crystal	symmetry	system	functional	deformation potential constant E_1 for electrons [eV]
GeO2	I41/amd, no. 141	temperature: 300, bands: hse06, carriers: electrons, doping: 19	strained cells' levels (r2SCAN, without spin-orbit coupling)	11.7
InS	Pnnm, no. 58	temperature: 300, bands: hse06, carriers: electrons, doping: 19	strained cells' levels (r2SCAN, without spin-orbit coupling)	2.9
TlCuHfS3	Pnma	-	strained cells' levels (r2SCAN, without spin-orbit coupling)	1.7